First-principles data

Q: What does SG4 give for Pb2Zn3S3Te2 (R3m)?
A: The electronic DOS in a window of about ±0.2 eV centered on the Fermi energy is 0.163 states/eV per atom.

Q: What does HSE06 give for the (101) Nb4Sn3 surface (I4/mmm) (10.6 Å film)?
A: The electronic DOS in a window of about ±0.2 eV centered on the Fermi energy is 0.537 states/eV per atom.